DFT results

When TiInO$_{3}$ [R3c] is calculated with LDA, the volume of the conventional unit cell (hexagonal axes, Z = 6) is 329.2 Å³.
When Co2IrSi [F-43m] is calculated with r2SCAN, the conventional cell volume is 190.4 Å³ and the number of atoms in the cell is 16.